| compound | space group | functional | result |
|---|---|---|---|
| AsBi3Se2Te4 | Imm2 | GFN1-xTB (tight binding) | unit cell volume 521.6 Å³; number of formula units Z 2 |
| ErTl3 | No. 221 | PBEsol+U | unit cell volume 105.5 Å³; number of atoms in the cell 4 |
| Fe3Al2Si3O12 | Cc | r²SCAN+U | unit cell volume 1534 Å³; number of formula units Z 8; volume per atom 9.590 Å³ |
| GaLiS2 | No. 122 | PBEsol | unit cell volume 322.0 Å³; number of atoms in the cell 16 |
| ZrSiTe | P4/nmm | r2SCAN | unit cell volume 139.7 Å³; number of atoms in the cell 6 |
| SZr | No. 194 | PBEsol | unit cell volume (4 atoms) 68.35 Å³ |
| Pb2BiCl | P63/mmc | r²SCAN+rVV10 | unit cell volume (8 atoms) 258.5 Å³ |
| In4S2SeTe | No. 160 | rVV10 | unit cell volume (hexagonal axes) 731.9 Å³; number of formula units Z 3 |